compound  symmetry  theory  quasiparticle weight at the valence band maximum  quasiparticle weight at the conduction band minimum
gold chromium sulfide AuCrS2  No. 166  GW (G₀W₀@r²SCAN)  0.76  0.71
Ag2O3 (silver sesquioxide)  No. 43  GW (G₀W₀@r²SCAN)  0.64  0.70
AgAl(SeO4)2  No. 12  GW (G₀W₀@r²SCAN)  0.79  0.84
triclinic CuWO4  P-1  GW (G₀W₀@r²SCAN)  0.67  0.67
Pb2ZrTiO6 (lead zirconate titanate 50/50)  No. 107  GW (G₀W₀@r²SCAN)  0.77  0.83
ThNF  R-3m  GW (G₀W₀@r²SCAN)  0.78  0.81
Ag2HgGeS4  No. 7  GW (G₀W₀@r²SCAN)  0.74  0.78
copper cadmium indium selenide Cu2CdIn2Se5  No. 8  GW (G₀W₀@HSE06)  0.72  0.77